With r2SCAN+rVV10, we obtain for Bi₃Te₂S (P3̄m1) a slope of ω(P) for the highest-energy phonon of 4.9 cm-1/GPa, a mode Grüneisen parameter γ of the highest optical phonon of 0.69, a min. Grüneisen γ (modes ≥ 50 cm-1) of -0.2 and a B0 of 30 GPa. With r2SCAN with the coupling to phonons, we obtain for Er₃RhZn₂ intermetallic (P3̄m1) a γ (r2SCAN, with SOC correction if any) of 10.74 mJ/(mol K²). With r2SCAN+rVV10, we obtain for C₂₀H₂₀Cl₂CoN₄O₁₀ (P1̄) a density-of-states mass of conduction electrons of 5.0 mₑ, a Nc at room temperature of 2.8e+20 cm⁻³, a separation between the lowest conduction band and the next one of the same spin of 0.42 eV, an energy offset to the CBM of the other spin channel of 0.32 eV, an effective mass of a hole (m*h) of 16 mₑ and a density of states effective mass of holes of 10 mₑ. Calculations on yttrium zirconium phosphide (YZr₅P₆) (C2/m) with DFT-r2SCAN yield a G of 79.3 GPa, a Young modulus of 198 GPa, a Poisson ratio of 0.25, a theoretical density of 5.29 g/cm^3, a bulk modulus of elasticity of 132 GPa and a universal anisotropy factor AU of 1.2. With DFT-r2SCAN, we obtain for Ta2Co (I4/mcm) a DOS near EF (about ±0.4 eV) of 0.872 states/eV per atom. With DFT-r2SCAN, we obtain for Sc2RuAu (Fm-3m) an E_form of -0.71 eV/atom. With DFT-HSE06, we obtain for Pd₅Au₂Sn intermetallic (I4/mmm) a calculated electronic band gap of 0.00 eV. Calculations on p-type transport in pyrochlore lanthanum dititanate with r2SCAN + spin-orbit coupling yield a thermoelectric power (TEP) at 900 K with doping of 1e+18 per cubic centimetre of 810 uV/K, a thermoelectric power (TEP) at 900 K with doping of 1e+19 per cubic centimetre of 612 uV/K, a thermoelectric power (TEP) at 900 K with doping of 1e+20 per cubic centimetre of 414 uV/K and a thermoelectric power (TEP) at 900 K with doping of 1e+21 per cubic centimetre of 218 uV/K. Calculations on nickel cobalt oxide (NiCo₃O₈) (R3̄m) (at 600 kelvin) with r2SCAN+U+rVV10 yield a κL ∥ a (within one 100 nm grain) of 53 W/(m·K), a b-axis lattice thermal conductivity of a single 100 nm grain of 53 W/(m·K) and a single-grain lattice thermal conductivity κl (c axis, 100 nm grain) of 1.8 W/(m·K). With r2SCAN+rVV10 with HSE06 band edges, we obtain for O on As's site in Sr4As2O (I4/mmm) (in the growth that favours it most) a defect formation energy with EF halfway between the VBM and CBM of 1.43 eV. Calculations on the (101) face of praseodymium nickel germanide (PrNiGe₃) (Cmmm) (spin-unpolarized) with DFT-r2SCAN yield a surface energy of 1.21 J/m2. With r2SCAN+rVV10, we obtain for ThNBr (thorium nitride bromide) (P4/nmm) an E_hull of 0.0 meV atom⁻¹, an E_coh of 6.48 eV/atom, a theoretical density of 8.52 g/cm^3 and a SOC-corrected formation energy of -2.263 eV/atom. With DFT-r2SCAN, we obtain for LaRh2Ge2 (I4/mmm) an interband part of Im ε(ω) at a photon energy of 3 eV of 10 and an interband part of Im ε(ω) at a photon energy of 5 eV of 9.1. Calculations on CBrN (Pmmn) with HSE06+BSE yield a binding energy of the first direct exciton of 2.039 eV, a lowest optically allowed excitonic transition energy of 4.136 eV and an index of refraction at 589 nm (excitons included) of 1.838. Calculations on Na₇O₂Br₃ (I4/mmm) with DFT-r2SCAN yield a volume per atom of 20.2 Å3/atom. With DFT-PBEsol, we obtain for yttrium aluminum indium oxide (Y₂AlInO₆) (Cm) ((100)-plane biaxial strain: -1%) a lowest q = 0 optical phonon frequency ν_opt (minus sign if imaginary) of 87.98 cm^-1.